With r2SCAN+U, we obtain for MgNi<sub>2</sub>IrO<sub>6</sub> [#146] a mean phonon frequency ⟨ω⟩ for Mg atoms of 316 cm^-1, a mean phonon frequency ⟨ω⟩ for Ni atoms of 234 cm^-1, a mean phonon frequency ⟨ω⟩ for Ir atoms of 203 cm^-1 and a mean phonon frequency ⟨ω⟩ for O atoms of 461 cm^-1.
Calculations on Al<sub>2</sub>Mo<sub>3</sub>O<sub>12</sub> [#60] with r2SCAN yield a mean phonon frequency ⟨ω⟩ for Al atoms of 396 cm^-1, a mean phonon frequency ⟨ω⟩ for Mo atoms of 313 cm^-1 and a mean phonon frequency ⟨ω⟩ for O atoms of 464 cm^-1.
Calculations on NiMn4O8 [C2/m] with r2SCAN+U yield a mean phonon frequency ⟨ω⟩ for Ni atoms of 212 cm^-1, a mean phonon frequency ⟨ω⟩ for Mn atoms of 309 cm^-1 and a mean phonon frequency ⟨ω⟩ for O atoms of 477 cm^-1.
With r2SCAN, we obtain for oxide argyrodite Li<sub>6</sub>O(PO<sub>4</sub>)Br a mean phonon frequency ⟨ω⟩ for Li atoms of 382 cm^-1, a mean phonon frequency ⟨ω⟩ for P atoms of 641 cm^-1, a mean phonon frequency ⟨ω⟩ for O atoms of 487 cm^-1 and a mean phonon frequency ⟨ω⟩ for Br atoms of 94 cm^-1.